At the r²SCAN+rVV10 level, monoclinic C16Co3CrNO14 (No. 11) (at 2 GPa) shows a maximum distance from Co to its first-shell neighbors of 1.882 Å and a (V − V_0)/V_0 of -10.39 %.